DFT results

With r²SCAN, we obtain for Zr6NiTe2 in P-62m a plasma frequency of 2.84 eV, a rms Fermi velocity of 3.68 ×10⁵ m/s, a resistivity times mean free path of 23.4 ×10⁻¹⁶ Ω m², a lowest plasma frequency of 1.00 eV, a highest plasma frequency of 4.70 eV and a resistivity times mean free path along best axis of 8.57 ×10⁻¹⁶ Ω m².